DFT results

We ran r2SCAN on monoclinic Be2B2PN5 (C2) and found that its volume of the conventional unit cell is 139.2 Å³, its number of atoms in the cell is 20 and its volume per atom is 6.960 Å³.

When Hf2ZrTiO8 (Pmm2) is calculated with r2SCAN, the volume of the conventional unit cell is 236.3 Å³ and the number of formula units Z is 1.